Simulation summary

Q: What does DD-r²SCANH with spin-orbit coupling give for chalcopyrite CuAlTe2?
A: The DD-r2SCANH minimum direct gap minus fundamental gap is 0.02 eV.

Task: estimate the DD-r²SCANH with spin-orbit coupling result for the lithium niobium oxide LiNbO3 (Pna21).
Answer: DD-r2SCANH minimum direct gap minus fundamental gap 0.02 eV

Task: estimate the DD-r²SCANH with spin-orbit coupling result for the magnesium niobium nitride Mg2NbN3 (Imm2).
Answer: DD-r2SCANH minimum direct gap minus fundamental gap 0.53 eV

Q: What does DD-r²SCANH with spin-orbit coupling give for alpha-Zr2O(PO4)2 (C2/m)?
A: The DD-r2SCANH minimum direct gap minus fundamental gap is 0.19 eV.

Task: estimate the DD-r²SCANH with spin-orbit coupling result for LuZrO3F (P21).
Answer: DD-r2SCANH minimum direct gap minus fundamental gap 0.03 eV

Q: What does DD-r²SCANH with spin-orbit coupling give for the potassium palladium sulfide K2Pd3S4 (Fddd)?
A: The DD-r2SCANH minimum direct gap minus fundamental gap is 0.05 eV.